Simulation summary

Compound  Symmetry  Case  Theory  Result
AgCuSb  I4/mmm  (001) face, film 12.6 angstroms in thickness  r2SCAN  ⟨dNN⟩ 2.701 Å; slab thickness between the outermost nuclei 9.985 Å; shortest interatomic distance d_min 2.650 Å
Ti₂CuGe  P4/mmm  under biaxial strain of +1% in the (001) plane, other dimensions fixed  r2SCAN  ⟨dNN⟩ 2.746 Å; shortest bond length from Ti to its first coordination sphere 2.746 Å; longest Ti–neighbour distance in the first coordination sphere 2.813 Å
Mg2Zn2STe3  Pmm2  +3% uniaxial strain along [100], other dimensions held  r2SCAN  ⟨dNN⟩ 2.570 Å; shortest bond length from S to its first coordination sphere 2.466 Å; longest S–neighbour distance in the first coordination sphere 2.526 Å
HfPdGeSi  Pmn2₁  cell parameters taken from TiPdGeSi  PBEsol  ⟨dNN⟩ 2.550 Å; average distance from the Hf site to its 10 nearest neighbors 2.746 Å